ZnInGaTe3S in P1 by r2SCAN+rVV10 => gallium 4s band centre (filled states only, valence band top at zero) -7.07 eV, number of 4p electrons per gallium atom in filled states 1.9, number of 5s electrons per tellurium atom in filled states 1.7, tellurium 5s band centre (filled states only, valence band top at zero) -10.73 eV, number of 5p electrons per tellurium atom in filled states 4.5, tellurium 5p band centre (filled states only, valence band top at zero) -2.16 eV
In3Te3I in Pnma by r2SCAN+rVV10 => tellurium 5p band centre (filled states only, valence band top at zero) -2.09 eV, number of 5p electrons per iodine atom in filled states 5.3, iodine 5p band centre (filled states only, valence band top at zero) -1.58 eV
trigonal RbNaCeBr6 in P-31c by r2SCAN+rVV10 => bromine 4p band centre (filled states only, valence band top at zero) -0.86 eV
monoclinic LaH2I3 in C2/m by r2SCAN+rVV10 => iodine 5p band centre (filled states only, valence band top at zero) -1.20 eV
monoclinic Ag2In2SnS6 in C2/m by DFT (r2SCAN) => tin 5s band centre (filled states only, valence band top at zero) -8.01 eV, number of 5p electrons per tin atom in filled states 2.0, number of 3p electrons per sulfur atom in filled states 4.7, sulfur 3p band centre (filled states only, valence band top at zero) -2.80 eV
Tl2BiAsTe4 in P2/m by r2SCAN+rVV10 => bismuth 6p band centre (filled states only, valence band top at zero) -3.83 eV, number of 4s electrons per arsenic atom in filled states 2.0, arsenic 4s band centre (filled states only, valence band top at zero) -10.81 eV, number of 4p electrons per arsenic atom in filled states 2.9, arsenic 4p band centre (filled states only, valence band top at zero) -4.02 eV, number of 5s electrons per tellurium atom in filled states 1.8
Ag2GeTe3 in Cc by r2SCAN+rVV10 => tellurium 5s band centre (filled states only, valence band top at zero) -11.44 eV, number of 5p electrons per tellurium atom in filled states 4.4, tellurium 5p band centre (filled states only, valence band top at zero) -2.91 eV
triclinic ZnAl2Se3S in P1 by DFT (r2SCAN) => sulfur 3p band centre (filled states only, valence band top at zero) -2.58 eV
orthorhombic GeSeCl2 in Pnna by r2SCAN+rVV10 => chlorine 3p band centre (filled states only, valence band top at zero) -2.56 eV
TlBa2MnCl8 in P-1 by r2SCAN+U+rVV10 => manganese 3d band centre (filled states only, valence band top at zero) -3.80 eV, number of 3p electrons per chlorine atom in filled states 5.6, chlorine 3p band centre (filled states only, valence band top at zero) -1.83 eV
orthorhombic K2UI5 in Pnma by r2SCAN+U => iodine 5p band centre (filled states only, valence band top at zero) -2.29 eV
monoclinic CdGe5Br12 in C2/m by r2SCAN+rVV10 => bromine 4p band centre (filled states only, valence band top at zero) -2.34 eV
trigonal HgGeAsBr in P3m1 by r2SCAN+rVV10 => arsenic 4s band centre (filled states only, valence band top at zero) -10.02 eV, number of 4p electrons per arsenic atom in filled states 3.3, arsenic 4p band centre (filled states only, valence band top at zero) -2.50 eV, number of 4p electrons per bromine atom in filled states 5.6, bromine 4p band centre (filled states only, valence band top at zero) -2.67 eV
monoclinic CsRb2ZrCl8 in P2/m by r2SCAN+rVV10 => chlorine 3p band centre (filled states only, valence band top at zero) -2.18 eV
monoclinic Rb2Hg2ThI6 in C2/m by r2SCAN+rVV10 => thorium 5f band centre (filled states only, valence band top at zero) -1.51 eV, number of 5p electrons per iodine atom in filled states 5.4, iodine 5p band centre (filled states only, valence band top at zero) -1.93 eV
monoclinic KCrHfS4 in P2/m by DFT (r2SCAN) => sulfur 3p band centre (filled states only, valence band top at zero) -2.52 eV